At the r²SCAN+SOC level, WCu4 (I4/m) shows a conventional cell volume of 124.0 Å³, a number of formula units Z of 2 and a volume per atom of 12.40 Å³. According to PET-OMat-S (machine-learned potential), Zr4Pd4LiAg3 intermetallic (Imm2, No. 44) has a volume of the conventional unit cell (24 atoms) of 434.4 Å³. According to DFT (r2SCAN), lanthanum cerium nitride (La6Ce3N10) (R-3m, No. 166) has a unit cell volume (hexagonal axes) of 1002 Å³, a number of formula units Z of 3 and a volume per atom of 17.58 Å³. At the r²SCAN+rVV10 level, Mn3Se2S (Cc) shows a cell volume (24 atoms) of 558.7 Å³. According to hybrid DFT (HSE06), zirconium tantalum silicide (ZrTaSi) (I4/mmm, No. 139) has a unit cell volume of 216.7 Å³ and a number of atoms in the cell of 12. According to DFT-PBEsol, magnesium zinc selenide (MgZnSe2) (P3m1, No. 156) has a volume of the conventional unit cell (12 atoms) of 290.7 Å³ and a volume per atom of 24.22 Å³. At the r²SCAN+rVV10 level, GaSnO2 (C2/m) shows a conventional cell volume of 2384 Å³ and a number of atoms in the cell of 160. At the r²SCAN+rVV10 level, Pb2UTeO8 (P2_1/c, No. 14) shows a conventional cell volume (Z = 2) of 351.8 Å³. At the r²SCAN+rVV10 level, Rb3BeCl5 (Fm-3m) shows a unit cell volume of 2383 Å³, a number of formula units Z of 8 and a volume per atom of 33.10 Å³. According to DFT (r2SCAN), calcium gadolinium gold oxide (Ca8Gd15AuO32) (C2/m, No. 12) has a unit-cell volume of 1831 Å³ and a number of atoms in the cell of 112. At the DFT (r2SCAN) level, Mn4Fe3Al intermetallic (Cm, No. 8) shows a volume of the conventional unit cell (Z = 2) of 211.0 Å³. At the hybrid DFT (HSE06) level, Ag4SO4Te (P2_13, No. 198) shows a volume of the unit cell (40 atoms) of 700.0 Å³. According to DFT-PBEsol, In4NAs2Sb (R3m, No. 160) has a unit cell volume (hexagonal axes, 24 atoms) of 628.6 Å³. At the MACE-MPA-0 (machine-learned potential) level, CrPt2 (Cm) shows a cell volume V of 177.8 Å³ and a number of atoms in the cell of 12. According to DFT-PBEsol, lanthanum platinum carbide (LaPtC2) (Amm2, No. 38) has a unit cell volume of 121.1 Å³ and a number of atoms in the cell of 8. At the DFT (LDA) level, La2Ni3 intermetallic (Cmce, No. 64) shows a unit cell volume (Z = 4) of 358.0 Å³. According to r²SCAN+rVV10, 3R-zirconium dichloride has a unit cell volume (hexagonal axes) of 192.8 Å³, a number of formula units Z of 3 and a volume per atom of 21.42 Å³. At the DFT-PBEsol level, BaZn2Bi2 intermetallic (I4/mmm, No. 139) shows a unit-cell volume (Z = 2) of 273.8 Å³ and a volume per atom of 27.38 Å³. At the r²SCAN+rVV10 level, C10H32CuN2O14P4 (P-1, No. 2) shows a unit cell volume of 531.7 Å³ and a number of formula units Z of 1. At the DFT (r2SCAN) level, Ca2Pt3GaAl4 intermetallic (P-4m2, No. 115) shows a cell volume (Z = 1) of 188.4 Å³. According to DFT (r2SCAN), hafnium manganese silicide (HfMnSi) (Pnma, No. 62) has a volume of the conventional unit cell (12 atoms) of 187.6 Å³ and a volume per atom of 15.63 Å³. At the rev-vdW-DF2 level, zirconium antimonide (Zr3Sb) (Pm-3m, No. 221) shows a volume of the unit cell of 86.89 Å³ and a number of atoms in the cell of 4. According to DFT (r2SCAN), YPb3 intermetallic (Pm-3m, No. 221) has a unit cell volume (4 atoms) of 114.8 Å³. According to DFT (r2SCAN), hafnium tantalum carbide (HfTa5C4) (C2/m, No. 12) has a unit cell volume of 262.4 Å³ and a number of formula units Z of 2. According to DFT-PBEsol, RuZrGe2Si2 (C2, No. 5) has a unit cell volume (Z = 2) of 181.0 Å³. At the DFT (r2SCAN) level, YScO4 (Cm) shows a volume of the conventional unit cell of 140.7 Å³ and a number of formula units Z of 2. At the DFT-PBEsol level, Al4Cu4PSe6Br (F-43m, No. 216) shows a volume of the conventional unit cell (Z = 4) of 1356 Å³. According to EAM (force field), TiWMoNi intermetallic (F-43m, No. 216) has a cell volume V of 244.6 Å³ and a number of formula units Z of 4. At the DFT-PBE level, Al2Ga2N3As (Cm, No. 8) shows a unit cell volume (16 atoms) of 221.0 Å³. According to PET-OMAD-S (machine-learned potential), SrAl4 intermetallic (Fmmm, No. 69) has a unit cell volume (20 atoms) of 435.0 Å³. According to DFT (r2SCAN), scandium hafnium nitride (ScHf3N2) (P6_3/mmc, No. 194) has a unit-cell volume of 186.4 Å³ and a number of formula units Z of 2. According to DFT (r2SCAN), NbO(PO4) (P4mm) has a unit cell volume (Z = 2) of 170.2 Å³.